{"compound": "BiMnK", "space_group": "P4/nmm", "method": "PBEsol", "total magnetic moment per formula unit [Bohr magnetons]": 0.00}
{"compound": "Pd5Sr", "space_group": "P6/mmm", "method": "r²SCAN", "total magnetic moment per formula unit [Bohr magnetons]": 0.00}